Simulation summary

Crystal	Symmetry	Case	Functional	Result
ScZn3	Cmcm	-	DFT-r2SCAN	V$_{zz}$ at the Sc nucleus 0.98 ×10²¹ V/m²; asymmetry parameter of the electric field gradient at Sc 0.19; magnitude of e²qQ/h at the Sc site 5.20 MHz; highest ν$_{NQR}$(Sc) 1.11 MHz
NaBaY(BO3)2	R-3	-	DFT-r2SCAN	m* of holes parallel to the (001) plane 1.7 m0
PdAgBr$_6$	C2/m	ε$_{biax}$ = +0.5% in the (001) plane	r²SCAN+D3(BJ)	a-axis lattice constant 6.603 Å; unit-cell parameter b 10.80 Å; lattice parameter c 6.684 Å; density ρ 5.018 g/cm³; ⟨d$_{NN}$⟩ 2.512 Å; minimum first-shell distance around Pd 2.492 Å
MnPd$_6$Zn$_5$	Cmmm	-	DFT-r2SCAN	V$_{zz}$ at the Mn nucleus -1.51 ×10²¹ V/m²; asymmetry parameter of the electric field gradient at Mn 0.00; magnitude of e²qQ/h at the Mn site 12.0 MHz; highest ν$_{NQR}$(Mn) 3.61 MHz
LaSc$_2$O$_2$N	P$\bar{3}$m1	-	DFT-r2SCAN	shear modulus 121 GPa; tensile modulus 294 GPa; Poisson's ratio (μ) 0.21; density ρ 5.90 g/cm³; bulk modulus 170 GPa; universal anisotropy factor A$_U$ 0.04
C$_{10}$H$_4$N$_2$S$_2$	P$\bar{1}$	-	r²SCAN+rVV10	first-order pressure coefficient of the electronic gap -183 meV/GPa; calculated band-gap deformation potential dE_g/d ln V 2.34 eV; calculated hydrostatic deformation potential of the lowest direct gap (dE/d ln V) 1.26 eV; bulk modulus 12.8 GPa
MgO	Fm$\bar{3}$m	Zn on the Mg site (ZnMg), at the defect's most favorable μ limit	r²SCAN with HSE06 band edges	defect formation energy ΔH$_D$,q (q = +1, E$_F$ = E$_V$) -0.66 eV; defect formation energy ΔH$_D$,q (q = 0, E$_F$ = E$_V$) 0.27 eV; defect formation energy ΔH$_D$,q (q = -1, E$_F$ = E$_V$) 7.38 eV
C$_{12}$H$_{15}$Br$_3$	P$\bar{1}$	-	r²SCAN+rVV10	avg. Bader charge (C) -0.02 e; avg. Bader charge (H) 0.05 e; avg. Bader charge (Br) -0.19 e